Simulation summary

orthorhombic InGaPSb (space group #25)
functional: DFT-LDA
unit cell volume: 104.9 Å³
number of formula units Z: 1

orthorhombic KMn4AsS3 (space group #65)
functional: r2SCAN meta-GGA
unit-cell volume: 799.2 Å³
number of atoms in the cell: 36
volume per atom: 22.20 Å³

monoclinic CrV3O9 (space group #15)
functional: r2SCAN meta-GGA
unit-cell volume: 776.4 Å³
number of formula units Z: 4
volume per atom: 14.93 Å³

trigonal CaSiSeO6 (space group #149)
functional: DFT (PBEsol)
unit-cell volume: 98.97 Å³
number of formula units Z: 1

YNi2Sb (space group P63/mmc)
functional: r2SCAN meta-GGA
cell volume V (Z = 2): 139.8 Å³
volume per atom: 17.48 Å³

tetragonal lead fluoroiodide (space group #129)
functional: rev-vdW-DF2
unit cell volume (6 atoms): 160.1 Å³
volume per atom: 26.69 Å³

Sr2Ag2SeTeF2 (space group P4mm)
functional: SevenNet-0 (machine-learned potential)
unit cell volume: 175.9 Å³
number of formula units Z: 1

VS2 (space group P-3m1)
functional: vdW-DF-C09
cell volume (Z = 1): 48.76 Å³

Zr2Nb (space group I4/mmm)
functional: vdW-DF-cx
unit cell volume (6 atoms): 122.6 Å³
volume per atom: 20.44 Å³

trigonal CuNi2GeTe8 (space group #164)
functional: r2SCAN+rVV10
cell volume: 285.2 Å³
number of formula units Z: 1

tetragonal Zn5InTe (space group #123)
functional: optB86b-vdW
unit cell volume (Z = 1): 139.1 Å³

hcp Mg (space group P63/mmc)
functional: PET-MAD-S 1.6 (machine-learned potential)
cell volume (2 atoms): 45.53 Å³
volume per atom: 22.77 Å³

cubic La12Co6Zn (space group #204)
functional: r2SCAN meta-GGA
unit cell volume (Z = 2): 1042 Å³

cubic LuAu2Sn (space group #225)
functional: DFT (PBEsol)
volume of the unit cell (Z = 4): 322.8 Å³

C3Si5 (space group R3m)
functional: PET-OMAD-S (machine-learned potential)
unit cell volume (hexagonal axes): 294.7 Å³
number of formula units Z: 3

Ti2Pt3S2Se8 (space group P-3m1)
functional: PBE+D3(BJ)
unit cell volume: 303.0 Å³
number of atoms in the cell: 15

orthorhombic Tl2Cu2TiTe4 (space group #21)
functional: r2SCAN+rVV10
cell volume: 506.2 Å³
number of atoms in the cell: 18
volume per atom: 28.12 Å³

hexagonal Fe3Ni3Sb2As (space group #174)
functional: r2SCAN meta-GGA
remark: not the ground state
volume of the unit cell: 133.2 Å³
number of atoms in the cell: 9

orthorhombic In3P2As (space group #44)
functional: DFT (PBEsol)
volume of the unit cell: 315.6 Å³
number of atoms in the cell: 12

monoclinic Pb5SnS4Se2 (space group #12)
functional: DFT (PBE)
unit cell volume: 665.0 Å³
number of atoms in the cell: 24
volume per atom: 27.71 Å³

monoclinic Li2PuSe3 (space group #12)
functional: r2SCAN meta-GGA
unit cell volume: 545.8 Å³
number of formula units Z: 4
volume per atom: 22.74 Å³

monoclinic SnSi5 (space group #10)
functional: PET-OMAD-S (machine-learned potential)
unit cell volume (12 atoms): 264.1 Å³

CdHg2Zn2Se5 (space group R3m)
functional: HISS+SOC
cell volume V (hexagonal axes, 30 atoms): 783.2 Å³

tetragonal ZrTaSb (space group #139)
functional: r2SCAN meta-GGA
unit cell volume: 252.8 Å³
number of atoms in the cell: 12